Calculated properties

| Crystal | Space group | Theory | Valence band effective density of states N$_v$ at room temperature [cm⁻³] | Separation of the two highest valence bands in the VBM spin channel [eV] | Absolute VBM↑–VBM↓ separation [eV] |
|---|---|---|---|---|---|
| perovskite neodymium manganite | - | r2SCAN+U | 1.1e+20 | 0.59 | 1.80 |
| Ag2NiPdF6 | P-1 | r2SCAN+U | 5e+20 | 0.10 | 0.00 |
| Am2Sn2O7 | Fd-3m | r²SCAN | 1.3e+21 | 0.00 | 2.26 |
| Cr$_2$RbCs$_3$Br$_9$ | P-3m1 | r2SCAN+U+rVV10 | 7.7e+19 | 1.29 | 1.35 |
| WO$_5$P | Pna2$_1$ | r2SCAN+U | 2.1e+20 | 0.00 | 2.05 |
| NpCsGe$_2$Br$_8$ | R-3 | r2SCAN+rVV10 | 4.7e+20 | 0.07 | 1.27 |
| EuPaO4 | R-3m | r²SCAN | 7.3e+20 | 0.00 | 0.75 |
| UCs$_3$Br$_2$Cl$_6$ | C2/m | r2SCAN+U | 2.3e+21 | 0.00 | 0.00 |